DFT results

NiRu₄Ir₅ (P4/mmm, #123) by r2SCAN => enthalpy of formation -0.02 eV/atom
VFeCo₄Ga₂ (P4/mmm, #123) by r2SCAN => enthalpy of formation -0.28 eV/atom
Sr₂TeSeV₄O₁₆ (C2/m, #12) by SCAN+rVV10 => enthalpy of formation -2.36 eV/atom
Ba₅As (C2/m, #12) by r2SCAN => enthalpy of formation -0.48 eV/atom
YZrZn₂ (P4/mmm, #123) by PBEsol => enthalpy of formation -0.30 eV/atom
Sr₆Ag₃N (P2₁/c, #14) by r2SCAN => enthalpy of formation -0.31 eV/atom
Ba₃Pt₇Sn₂ (R3̄m, #166) by r2SCAN => enthalpy of formation -0.75 eV/atom
SmCuSn (P6₃mc, #186) by r2SCAN => enthalpy of formation -0.68 eV/atom
K4La3PrSe8 (R-3m) by r²SCAN+rVV10 => enthalpy of formation -2.08 eV/atom
MgNiAl₅ (P4/mmm, #123) by r2SCAN => enthalpy of formation -0.20 eV/atom
monoclinic chromium(II) sulfide by HSE06 => enthalpy of formation -1.03 eV/atom; vs expt.: formation enthalpy -155.65 kJ/mol, or -0.8066 eV/atom (monoclinic, 298 K)
La₃SnN₂ (Pmmn, #59) by r²SCAN+rVV10 => enthalpy of formation -1.33 eV/atom
γ-magnesium silver antimonide by PET-OMat-S (machine-learned potential) => enthalpy of formation -0.22 eV/atom
BiCdNpO₆ (P3̄1c, #163) by r2SCAN => enthalpy of formation -1.93 eV/atom
Hf₆SnSi (Pm3̄, #200) by RPA@r²SCAN => enthalpy of formation -0.18 eV/atom
W₂ZnC (R3̄m, #166) by RPA@r²SCAN => enthalpy of formation 0.19 eV/atom
Sc₃CoSi₃ (C2/m, #12) by r2SCAN => enthalpy of formation -0.84 eV/atom
Ag₃AuO₂ (R3̄m, #166) by MACE-MPA-0 (machine-learned potential) => enthalpy of formation -0.17 eV/atom
Sr₄Cu₃Al (Pmm2, #25) by r2SCAN => enthalpy of formation -0.06 eV/atom
Sr6In2Ga (Fmmm) by r2SCAN => enthalpy of formation -0.35 eV/atom
Ce5AmN6 (C2/m) by r2SCAN => enthalpy of formation -1.63 eV/atom
HfZrTiN3 (P-6m2) by r2SCAN => enthalpy of formation -1.82 eV/atom
Ni₂Pt₇ (Fmmm, #69) by LDA (remark: doubtful: it includes the strain energy of another functional's geometry) => enthalpy of formation -0.03 eV/atom
SrCa₁₀Mg₂ (Fmmm, #69) by r2SCAN => enthalpy of formation 0.04 eV/atom
CaNbO₃ (R3̄c, #167) by LDA => enthalpy of formation -3.18 eV/atom
KTa3Si6N12 (P-62m) by r2SCAN => enthalpy of formation -1.22 eV/atom
Mg₃Ni₉GeC₂ (P3̄m1, #164) by r2SCAN => enthalpy of formation -0.14 eV/atom
tetragonal thallium monosulfide (I4/mcm, #140) by optB86b-vdW => enthalpy of formation -0.25 eV/atom; vs expt.: formation enthalpy -52.72 kJ/mol (298 K)
Sr₅ZnGa₄ (P4/mmm, #123) by r2SCAN => enthalpy of formation -0.35 eV/atom
Ni₅Sb (Cmme, #67) by r2SCAN => enthalpy of formation -0.03 eV/atom
MgPdPt₂O₆ (Cmmm, #65) by r2SCAN => enthalpy of formation -1.15 eV/atom
BiMnIn2S6 (P21/m) by r²SCAN+rVV10 => enthalpy of formation -0.66 eV/atom